Simulation summary

Ag<sub>2</sub>ZnGeSeS<sub>3</sub> (space group Cm) | DFT (r2SCAN) | ρ 4.946 g/cm^3 | mean nearest-neighbour distance 2.343 Å | cell parameter a 7.690 Å | lattice parameter b 7.557 Å | unit-cell parameter c 7.212 Å | β (conventional cell) 122.1 °
CaTa<sub>2</sub>O<sub>6</sub> (space group P4<sub>2</sub>/mnm) | DFT (r2SCAN) | ρ 7.31 g/cm^3 | decomposition energy (negative if stable) 75 meV atom⁻¹ | cohesive energy of the solid 7.11 eV/atom